Zr2CuAs (space group Amm2) by r2SCAN meta-GGA => formation energy relative to the convex hull 23 meV atom⁻¹, cohesive energy per atom 5.34 eV/atom, electronic DOS g(EF) 0.55 per eV per atom, bare linear specific-heat coefficient γb 5.20 mJ/(mol K²), calculated density 7.38 g/cc
NiAs-type NbS (space group P6₃/mmc) by r2SCAN meta-GGA => formation energy relative to the convex hull 79 meV atom⁻¹, cohesive energy per atom 5.77 eV/atom, electronic DOS g(EF) 0.68 per eV per atom, bare linear specific-heat coefficient γb 3.20 mJ/(mol K²), calculated density 6.65 g/cc
GdCoOs (space group Imma) by r2SCAN meta-GGA => formation energy relative to the convex hull 0.0 meV atom⁻¹, cohesive energy per atom 5.83 eV/atom, electronic DOS g(EF) 0.52 per eV per atom, bare linear specific-heat coefficient γb 3.66 mJ/(mol K²), calculated density 13.16 g/cc, formation energy E_f calculated with spin–orbit coupling (SOC) -0.220 eV/atom
La2In3Ga (space group Fmmm) by r2SCAN meta-GGA => formation energy relative to the convex hull 39 meV atom⁻¹, cohesive energy per atom 3.65 eV/atom, electronic DOS g(EF) 0.46 per eV per atom, bare linear specific-heat coefficient γb 6.54 mJ/(mol K²), calculated density 6.77 g/cc